Computed values

Crystal & Space group & Case & Functional & Result \\
\hline
ErSi2 & Cmcm & - & DFT (r2SCAN) & Er 5d partial density of states at the Fermi level per eV per Er atom 0.54; Si 3p partial density of states at the Fermi level per eV per Si atom 0.30 \\
Sn4CuRu & I4/mcm & - & DFT (r2SCAN) & shear elastic modulus 41.4 GPa; Young's modulus 109 GPa; Poisson ratio (ν) 0.32; mass density 8.78 g cm⁻³; incompressibility K 101 GPa; A_U 1.4 \\
Bi2PtPd8 & Immm & - & DFT (r2SCAN) & ε_2 at 3 eV excluding the intraband (Drude) term 11; ε_2 at 5 eV excluding the intraband (Drude) term 6.4 \\
ReCs5O6(010) surface & C2/m & - & r2SCAN+rVV10 & valence band maximum below the vacuum level 2.78 eV \\
ordered Rb0.75Li0.25Pb & Cmcm & - & hybrid DFT (HSE06) & calculated E_g (direct) 0.84 eV; calculated SOC-corrected band gap 0.64 eV \\
Zn2GeSiP4 & I-4 & As dopant on a Si site (As_Si) & r2SCAN with HSE06 band edges & (+1/0) level relative to the valence band maximum 1.38 eV; (+1/0) level's depth below the conduction band minimum 0.50 eV; (0/-1) level relative to the valence band maximum 1.80 eV; (0/-1) level's depth below the conduction band minimum 0.09 eV \\
CuPtPd2 & Cmcm & - & DFT (r2SCAN) & magnitude of C_Q(Cu) 1.95 MHz; highest zero-field quadrupole resonance frequency of the Cu nuclei 1.01 MHz \\
AuMgO2 & Cmmm & - & HSE06 with spin–orbit coupling & undoped Seebeck coefficient at 300 K in the density-of-states scattering model 597 μV/K; undoped Seebeck coefficient at 600 K in the density-of-states scattering model 294 μV/K; undoped Seebeck coefficient at 900 K in the density-of-states scattering model 198 μV/K \\